First-principles data

SrPd2Ge2 (space group I4/mmm, tetragonal) by DFT (r2SCAN) => compression modulus 84 GPa
Y2ScZn3 (space group P4/mmm, tetragonal) by DFT (r2SCAN) => compression modulus 71 GPa
Y2Ni3ZnGa4 (space group P-4m2, tetragonal) by DFT (r2SCAN) => compression modulus 113 GPa
TaRuB (space group Pbam) by DFT (r2SCAN) => compression modulus 306 GPa
Fe5Co6Ge (space group Immm, orthorhombic) by DFT (r2SCAN) => compression modulus 197 GPa
Cs2RbIrO6 (space group Fm-3m, cubic) by DFT (r2SCAN) => compression modulus 39 GPa
LaPt4Ge12 (space group Im-3) by DFT (r2SCAN) => compression modulus 118 GPa
MgAl2GeO6 (space group R3) by SevenNet-0+D3(BJ) (machine-learned potential) => compression modulus 207 GPa
CaZnGe2O6 (space group C2/c, monoclinic) by DFT (r2SCAN) => compression modulus 82 GPa
BaTh2S5 (space group P2_1/c, monoclinic) by r²SCAN+rVV10 => compression modulus 71 GPa
Zr6TiNb (space group I4/mmm, tetragonal) by DFT (r2SCAN) => compression modulus 88 GPa
MgAl2B2O7 (space group R32, rhombohedral) by PET-MAD-S 1.6 (machine-learned potential) => compression modulus 118 GPa